First-principles data

DFT (r2SCAN) gives orthorhombic CoAsS in Pmn2$_1$, No. 31 a formation energy from the elements of -0.48 eV atom⁻¹. r²SCAN+rVV10 gives AgAsMn4Te3 in Pmm2 an average volume per atom of 25.8 Å³ per atom. r²SCAN+rVV10 gives monoclinic Zn$_3$Ir$_2$Ni$_8$Sr$_6$NaSi$_2$ in P2$_1$/m, No. 11 a net magnetic moment μ of 0.00 μB per atom. DFT (r2SCAN) predicts that tetragonal NiMnZrSi$_2$ in I$\bar{4}$m2, No. 119 has a spectral reflectance R(λ) at 450 nm of 47 %, a spectral reflectance R(λ) at 550 nm of 49 %, a spectral reflectance R(λ) at 633 nm of 51 % and a spectral reflectance R(λ) at 650 nm of 52 %. DFT (r2SCAN) gives the monoclinic Ba$_5$B$_4$O$_{10}$F$_2$(100) surface in C2/c, No. 15 (terminated by a half layer of Ba, with O beneath, from the bulk band edges) a valence band maximum below the vacuum level of 3.57 eV. DFT (r2SCAN) gives trigonal ZnRaPH in P3m1, No. 156 a conduction-band effective mass of 0.22 m₀. DFT (r2SCAN) gives rhombohedral ZnCo$_8$Hf$_3$ in R3m, No. 160 a N(E$_F$) including spin-orbit coupling of 0.96 per eV per atom and a binding energy per atom relative to free atoms (SOC included) of 4.95 eV atom⁻¹. r²SCAN shifted to the HSE06 gap gives monoclinic ZrTh$_2$Ca$_3$N$_6$ in C2/m, No. 12 a calculated absorption onset relative to the band gap of 0.17 eV, a photon energy at which the direct absorption coefficient reaches 10 μm⁻¹ of 2.54 eV, a direct optical absorption coefficient α at λ = 589 nm of 0.00 per μm and a photovoltaic efficiency limit of a 0.5 μm film from direct optical transitions of 18.1 %.